First-principles data

gittinsite (CaZrSi$_2$O$_7$) by PBE => conventional cell volume 280.3 Å³, number of formula units Z 2
gamma-HMnO2 (P21/c) by r2SCAN (remark: not the ground state) => cell volume V 134.9 Å³, number of atoms in the cell 16